First-principles data

tetragonal Mn$_6$MgSiO$_{12}$ (#142); r2SCAN+U; V$_{zz}$(Mg): 2.41 ×10²¹ V/m²; asymmetry parameter η of the Mg EFG tensor: 0.56; unsigned quadrupole coupling constant (QCC) of Mg: 11.6 MHz; highest pure quadrupole resonance frequency of magnesium: 3.30 MHz; V$_{zz}$(Si): -0.166 ×10²¹ V/m²; asymmetry parameter η of the Si EFG tensor: 0.00
orthorhombic NbPSe (#71); r2SCAN; V$_{zz}$(Se): -10.4 ×10²¹ V/m²; asymmetry parameter η of the Se EFG tensor: 0.31
triclinic C$_{10}$H$_{12}$AgF$_3$N$_2$O$_2$ (#2); r2SCAN+rVV10; V$_{zz}$(Ag): 14.4 ×10²¹ V/m²; asymmetry parameter η of the Ag EFG tensor: 0.69
Am2O2(CO3) (Cmcm); r2SCAN; V$_{zz}$(C): 2.79 ×10²¹ V/m²; asymmetry parameter η of the C EFG tensor: 0.08
orthorhombic Pu$_2$YF$_{11}$ (#72); r2SCAN+U; V$_{zz}$(Y): 6.14 ×10²¹ V/m²; asymmetry parameter η of the Y EFG tensor: 0.22
monoclinic VUCsO$_6$ (#14); r2SCAN; V$_{zz}$(V): 1.20 ×10²¹ V/m²; asymmetry parameter η of the V EFG tensor: 0.79; unsigned quadrupole coupling constant (QCC) of V: 1.51 MHz; highest pure quadrupole resonance frequency of vanadium: 0.302 MHz
trigonal VCaNaCl$_6$ (#163); r2SCAN+U+rVV10; V$_{zz}$(Na): 0.00 ×10²¹ V/m²; V$_{zz}$(Ca): 1.28 ×10²¹ V/m²; asymmetry parameter η of the Ca EFG tensor: 0.00; unsigned quadrupole coupling constant (QCC) of Ca: 1.27 MHz; highest pure quadrupole resonance frequency of calcium: 0.271 MHz; V$_{zz}$(V): 7.33 ×10²¹ V/m²
tetragonal CrAg$_2$BaS$_4$ (#121); r2SCAN; V$_{zz}$(Cr): -0.113 ×10²¹ V/m²; asymmetry parameter η of the Cr EFG tensor: 0.00; unsigned quadrupole coupling constant (QCC) of Cr: 0.410 MHz; highest pure quadrupole resonance frequency of chromium: 0.205 MHz; V$_{zz}$(S): -5.86 ×10²¹ V/m²; asymmetry parameter η of the S EFG tensor: 0.08
monoclinic Ti$_2$PaK$_3$Te$_6$ (#12); r2SCAN+rVV10; V$_{zz}$(Ti): -3.11 ×10²¹ V/m²; asymmetry parameter η of the Ti EFG tensor: 0.51; unsigned quadrupole coupling constant (QCC) of Ti: 18.6 MHz; highest pure quadrupole resonance frequency of titanium: 3.87 MHz
trigonal RhMgAgCl$_6$ (#163); r2SCAN; V$_{zz}$(Rh): -0.147 ×10²¹ V/m²; asymmetry parameter η of the Rh EFG tensor: 0.00; V$_{zz}$(Cl): 17.6 ×10²¹ V/m²; asymmetry parameter η of the Cl EFG tensor: 0.70; unsigned quadrupole coupling constant (QCC) of Cl: 34.7 MHz; highest pure quadrupole resonance frequency of chlorine: 18.7 MHz
trigonal Cu$_2$LaSrSi$_2$ (#164); r2SCAN; V$_{zz}$(Si): -1.40 ×10²¹ V/m²; asymmetry parameter η of the Si EFG tensor: 0.00
tetragonal SnPd$_2$LaSb (#129); r2SCAN; V$_{zz}$(La): -0.08 ×10²¹ V/m²; asymmetry parameter η of the La EFG tensor: 0.00; unsigned quadrupole coupling constant (QCC) of La: 0.414 MHz; highest pure quadrupole resonance frequency of lanthanum: 0.089 MHz; V$_{zz}$(Sn): 0.56 ×10²¹ V/m²; asymmetry parameter η of the Sn EFG tensor: 0.00
Nb2BeB (Amm2); r2SCAN; V$_{zz}$(Be): 0.09 ×10²¹ V/m²; asymmetry parameter η of the Be EFG tensor: 0.84; unsigned quadrupole coupling constant (QCC) of Be: 0.110 MHz; highest pure quadrupole resonance frequency of beryllium: 0.061 MHz; V$_{zz}$(B): -0.03 ×10²¹ V/m²
rhombohedral Zn$_{15}$Nd$_2$Ge$_2$ (#166); r2SCAN; V$_{zz}$(Ge): -6.73 ×10²¹ V/m²; asymmetry parameter η of the Ge EFG tensor: 0.00; unsigned quadrupole coupling constant (QCC) of Ge: 31.9 MHz; highest pure quadrupole resonance frequency of germanium: 5.32 MHz
monoclinic PbNiS$_2$O$_8$ (#12); r2SCAN+U; V$_{zz}$(S): -0.84 ×10²¹ V/m²; asymmetry parameter η of the S EFG tensor: 0.76; unsigned quadrupole coupling constant (QCC) of S: 1.40 MHz; highest pure quadrupole resonance frequency of sulfur: 0.767 MHz
orthorhombic AlNi$_2$Lu$_2$ (#71); r2SCAN; V$_{zz}$(Lu): 9.00 ×10²¹ V/m²; asymmetry parameter η of the Lu EFG tensor: 0.54; unsigned quadrupole coupling constant (QCC) of Lu: 759 MHz; highest pure quadrupole resonance frequency of lutetium: 158 MHz; V$_{zz}$(Ni): 4.55 ×10²¹ V/m²; asymmetry parameter η of the Ni EFG tensor: 0.03